Task: estimate the DFT-PBE result for PdP2 in C2/c.
Answer: cell volume 205.2 Å³ and number of atoms in the cell 12

Task: estimate the DFT-HSE06 result for RbCsC₂O₂ in #63.
Answer: unit cell volume 493.9 Å³ and number of formula units Z 4

Q: What does DFT-r2SCAN give for NiLiN in #187?
A: The unit cell volume (3 atoms) is 37.98 Å³.

Q: What does MACE-MPA-0 (machine-learned potential) give for YLuAl2O6 in R3?
A: The cell volume (hexagonal axes) is 307.6 Å³ and the number of formula units Z is 3.

Task: estimate the DFT (LDA) result for ScLiRb₂F₆ in #225.
Answer: conventional cell volume 528.7 Å³ and number of formula units Z 4

Q: What does DFT-r2SCAN give for SiGe in P-6m2?
A: The unit-cell volume is 85.31 Å³ and the number of formula units Z is 2.

Q: What does DFT-r2SCAN give for Ta₂AgNaN₄ in #1?
A: The unit cell volume (24 atoms) is 364.0 Å³.

Q: What does PBEsol+SOC give for gray tin (tin)?
A: The unit cell volume is 280.7 Å³ and the number of atoms in the cell is 8.

Q: What does CHGNet 0.3.0 (machine-learned potential) give for CrTeO₆ in #123?
A: The unit cell volume is 107.4 Å³ and the number of formula units Z is 1.

Task: estimate the HSEsol result for Ca2Zn4AlGa3 in C222.
Answer: unit cell volume 373.7 Å³ and number of formula units Z 2

Task: estimate the DFT-r2SCAN result for Cs3KRe2N6 in Aem2.
Answer: unit cell volume (48 atoms) 1111 Å³

Q: What does DFT (LDA) give for NiAs-type cobalt arsenide?
A: The unit cell volume is 51.81 Å³ and the number of formula units Z is 2.

Q: What does AM05 give for RbSb in #19?
A: The unit-cell volume (Z = 8) is 697.4 Å³ and the volume per atom is 43.59 Å³.

Task: estimate the r2SCAN+D3(BJ) result for Ga₂InPdLa in #22.
Answer: conventional cell volume (Z = 4) 413.6 Å³

Task: estimate the vdW-DF3-opt1 result for GaZnMg in #194.
Answer: cell volume 103.7 Å³ and number of formula units Z 2

Q: What does DFT-PBEsol give for NbV₂TiSi₄ in #25?
A: The cell volume (8 atoms) is 112.6 Å³.